## potassium bismuth manganese chloride (KBiMn₂Cl₈) (space group #2)
HSE06 hybrid DFT results
theoretical minimum vertical gap between the valence and conduction bands: 4.14 eV
bandgap calculated with spin–orbit coupling (SOC): 3.18 eV

## Ga2SeS2 (space group Imm2)
HSE06 hybrid DFT results
theoretical minimum vertical gap between the valence and conduction bands: 1.81 eV
bandgap calculated with spin–orbit coupling (SOC): 1.66 eV

## barium lanthanum silver sulfide (BaLaAgS₃) (space group #12)
HSE06 hybrid DFT results
theoretical minimum vertical gap between the valence and conduction bands: 2.05 eV
bandgap calculated with spin–orbit coupling (SOC): 2.01 eV

## C₂₂H₁₄N₂ (space group #2)
HSE06 hybrid DFT results
theoretical minimum vertical gap between the valence and conduction bands: 3.25 eV
bandgap calculated with spin–orbit coupling (SOC): 3.22 eV